First-principles data

DFT (r2SCAN) predicts that trigonal SrYPuO$_6$ [P$\bar{3}$1c, no. 163] has a cell volume V (18 atoms) of 289.1 Å³.